Within r2SCAN, LuNi₄ (P3₁12) (remark: the magnetic order is undecided) is found to have a net moment of 1.17 μB/formula unit. CuAlCr₄Te₈ (F4̄3m) was studied in r2SCAN (remark: the magnetic order is undecided), where its net moment equals 0.00 μB/formula unit. Sc2Ni3Si (P63/mmc) was studied in r2SCAN, where its net moment equals 0.00 μB/formula unit. EuSeO₃ (Pmn2₁) was studied in r2SCAN (remark: the magnetic order is undecided), where its net moment equals 7.0 μB/formula unit.